Crystal; Symmetry; Case; Theory; Remark; Result
antifluorite Rb₂Te(331) surface; -; -; r²SCAN; -; specific surface energy 0.19 J m⁻²
ferroelectric LiNbO3; R3c; -; r²SCAN; signs depend on the cell's orientation; "r33^el 4.18 pm/V; r51^el 1.14 pm/V; r13^el 1.08 pm/V; r22^el 0.12 pm/V"
Tl₂SnO₃; Pnma, No. 62; -; r²SCAN; -; "electron effective mass along b 0.32 mₑ; effective mass of electrons along the crystallographic c axis 0.33 mₑ; electron effective mass along the a axis 0.35 mₑ"
Ca₂Mg₃Pt₂Ga; Cm, No. 8; -; r²SCAN; -; density of states at the Fermi energy 0.50 per eV per atom
C₈H₁₄O₁₂Zn; P-1, No. 2; -; r²SCAN+rVV10; -; "energy above hull (E_hull) 120 meV/atom; energy of cohesion 4.59 eV per atom; mass density 2.05 g/cm3"
TiRhCu₂; P4/mmm, No. 123; -; PBEsol; -; bulk modulus B0 191 GPa
YRh₂In; Fm-3m, No. 225; -; r²SCAN; -; "bare plasma frequency ωpl 3.00 eV; Fermi velocity vF (rms) 5.09 ×10⁵ m/s; ρλ 32.8 ×10⁻¹⁶ Ω m²"
Sr₄Tc₃O₁₀; I4/mmm, No. 139; -; HSE06; -; calculated minimum direct band gap 3.04 eV
Fe₂Al; I4/mmm, No. 139; -; r²SCAN; -; "width of the photon-energy range with hyperbolic dispersion 0.00 eV; avg. Im ε_inter for λ from 800 to 2500 nm 23"
cubic SrTiO₃(100) on cubic CdS(100); -; -; r²SCAN+rVV10; -; minimum atom–atom distance between film and substrate 2.91 angstrom
Mg₃WO₆; R-3, No. 148; Al(Mg) center, optimal growth conditions for forming the defect; r²SCAN with HSE06 band edges; -; formation energy ΔEf with the Fermi level at the center of the bandgap -0.22 eV
BiCuTeO₆; Pc, No. 7; -; r²SCAN; -; formation energy per atom -0.93 eV per atom